At the PBEsol level, GeO4Sr2 (space group No. 139) shows a lowest optical phonon at the zone centre (negative if imaginary) of 125.8 cm⁻¹, a mean electronic relative permittivity of 4.101, a long-wavelength refractive index (mean over directions) of 2.025 and a birefringence (extraordinary less ordinary index) of -0.005.

According to r2SCAN, Ge2Pt2Zn3 (space group No. 194) has an electrons per atom (filled shells, Ge 4p) of 2.9 and a band centre from the Fermi level (filled shells, Ge 4p) of -3.63 eV.

According to r2SCAN, triclinic O7P2Sn2 has a vibrational free energy (50 K) of 83 meV/atom, a vibrational free energy (100 K) of 80 meV/atom, a vibrational free energy (200 K) of 68 meV/atom, a vibrational free energy (298 K) of 49 meV/atom, a vibrational free energy (600 K) of -42 meV/atom and a vibrational free energy (1000 K) of -214 meV/atom.

At the r2SCAN+rVV10 level, Cr2Na3Te6Zr (space group No. 12) shows a magnetic moment of 0.58 μB per atom.

At the r2SCAN+rVV10 level, Mg3NTe2 (space group No. 129) shows a volume of 21.6 Å³ per atom.

At the r2SCAN+U+rVV10 level, H7N2O5PV (space group No. 4) shows a bulk over shear modulus of 2.15, a longitudinal sound speed of 5.61 km/s, a transverse sound speed of 3.00 km/s, a mean sound speed of 3.35 km/s, a Debye temperature of 489 K and a minimum lattice thermal conductivity of 1.5 W/(m K).

At the HSE06 with spin–orbit coupling level, n-type conduction in AgF6V (space group No. 12) (remark: The electrons are so heavy that they may hop rather than move in bands, which the calculation assumes) shows a Seebeck coefficient at 300 K (doping 1e+18 per cm³) of -761 μV/K, a Seebeck coefficient at 300 K (doping 1e+19 per cm³) of -563 μV/K, a Seebeck coefficient at 300 K (doping 1e+20 per cm³) of -366 μV/K and a Seebeck coefficient at 300 K (doping 1e+21 per cm³) of -175 μV/K.

According to HSE06, the V_O-H_i complex in GaInO4Zn (space group No. 10) (alloy with ordered site occupancy) (remark: v_O–H_i(+3) may not be converged) has a transition level above valence band (+3/+1) of 1.84 eV and a transition level below conduction band (+3/+1) of 1.14 eV.

At the r2SCAN level, K3O8V (space group No. 121) shows a vibrational free energy (50 K) of 62 meV/atom, a vibrational free energy (100 K) of 59 meV/atom, a vibrational free energy (200 K) of 46 meV/atom, a vibrational free energy (298 K) of 24 meV/atom, a vibrational free energy (600 K) of -78 meV/atom and a vibrational free energy (1000 K) of -269 meV/atom.

At the r2SCAN+rVV10 level, MgSeY2 (space group No. 166) shows a field gradient Vzz (Y) of 3.02 ×10²¹ V/m², a field gradient's asymmetry (Y) of 0.00, a field gradient Vzz (Mg) of -1.85 ×10²¹ V/m², a field gradient's asymmetry (Mg) of 0.00, a quadrupole coupling size (Mg) of 8.88 MHz and a highest NQR line (Mg) of 2.67 MHz.

According to r2SCAN+rVV10, I41/amd YSi2(101) on P-3m1 Ce2N2Se(01-11) (remark: this method failed a lab check: work of separation) has a work of separation of 1.65 J/m².

At the r2SCAN+rVV10 level, a Cmcm VB(010)/R-3m Bi2Se3(0001) stack shows a shortest distance across of 2.42 Å and an interface dipole of -0.96 eV.

According to r2SCAN, EuMnOS (space group No. 186) has a bulk modulus of 68 GPa.

According to r2SCAN+rVV10, a Pm-3n V3Ge(100)/P-421m AgYTe2(100) stack (remark: this method failed a lab check: work of separation) has a work of separation of 1.73 J/m².

At the HSE06 level, Sr_Ag in Ag2CdS3SeSn (space group No. 8) shows a transition level above valence band (+1/0) of 1.11 eV and a transition level below conduction band (+1/0) of 0.02 eV.

According to r2SCAN+rVV10, Fm-3m Pd(110) on C2/m Al2O3(100) has a shortest distance across of 2.25 Å and an interface dipole of 0.817 eV.